Simulation summary

Re3CN in R3m; r²SCAN; total magnetic moment per atom: 0.00 Bohr magnetons per atom